Computed values

* Al3TlCs2F12 [R-3m, no. 166]: r²SCAN computed smallest same-k valence-to-conduction gap with SOC 5.69 eV